{"formula": "Li2ZrO3", "sg": "Cmmm", "case": "O vacancy", "xc": "the study of a defect (r2SCAN, against HSE06's band edges)", "formation energy of V_O at midgap in the O-poor limit [eV]": -1.44}